Computed values

- La₂AsO₂ (I4/mmm): r2SCAN ΔE_hull 73 meV per atom, crystal binding energy relative to isolated atoms 6.19 eV per atom, density of states at the Fermi energy 0.21 per eV per atom, Sommerfeld constant without mass enhancement 2.55 mJ/(mol K²), mass density 5.94 g cm⁻³
- Hf₈Rh₃Ag (P4/mmm): r2SCAN ΔE_hull 0.0 meV per atom, crystal binding energy relative to isolated atoms 6.35 eV per atom, density of states at the Fermi energy 0.61 per eV per atom, Sommerfeld constant without mass enhancement 17.3 mJ/(mol K²), mass density 13.38 g cm⁻³, formation energy with SOC -0.513 eV per atom
- Sr₃AgGa₂ (Cmmm): r2SCAN ΔE_hull 91 meV per atom, crystal binding energy relative to isolated atoms 2.66 eV per atom, density of states at the Fermi energy 0.58 per eV per atom, Sommerfeld constant without mass enhancement 8.16 mJ/(mol K²), mass density 4.82 g cm⁻³
- LaMg2NbN4 (Pmn21): r2SCAN lattice vibrational entropy at 50 K 11.2 J/(mol K), lattice vibrational entropy at 100 K 36.8 J/(mol K), lattice vibrational entropy at 200 K 97.6 J/(mol K), lattice vibrational entropy at 298 K 151.2 J/(mol K), lattice vibrational entropy at 600 K 270.4 J/(mol K), lattice vibrational entropy at 1000 K 367.2 J/(mol K)